We ran DFT-PBEsol on Al8As3PSb4 in No. 5 and found that its mh* (harmonic average over directions) is 0.239 mₑ and its ΔE_mix vs. I-42d Al2AsSb and I-42d Al2PSb is 1.334 meV per atom.
When aluminum orthoniobate (AlNbO4) in No. 216 is calculated with AM05 (remark: doubtful), the mh* (harmonic average over directions) is 2.201 mₑ.
We ran DFT (r2SCAN) on Cd4SSe2Te in No. 115 (+1% [001] uniaxial strain) and found that its mh* (harmonic average over directions) is 0.252 mₑ, its strain energy is 0.169 meV per atom and its applied uniaxial stress (σ > 0 for tension) is 0.237 GPa.
When Ag2HfSO6 in No. 225 is calculated with DFT-PBEsol (remark: doubtful), the mh* (harmonic average over directions) is 3.029 mₑ.